DFT results

r2SCAN meta-GGA run on Ge, interstitial Zn (Zn_i) diffusion, doubly positive finished: migration barrier (in all three dimensions) = 0.18 eV
HSE06 hybrid DFT run on ZnTe, diffusion of the Sn_Zn-V_Zn complex, net charge 0 finished: migration barrier (in all three dimensions) = 1.40 eV, top of the highest hop in which the guest moves = 1.37 eV
r2SCAN meta-GGA run on SrTiO3, Ti migration by the vacancy mechanism, tetragonal, charge -4 (remark: The elastic band doubled back on itself, so its highest point may not be the hop's lowest saddle; r2SCAN's structures in the smaller cell weren't those of the larger; not checked against measurements) finished: migration barrier (one hop, over the shortest distance, 3.90 Å) = 5.09 eV